First-principles data

K2RhTe3O12 [No. 166] by r2SCAN meta-GGA => paramagnetic Curie temperature θp -19 K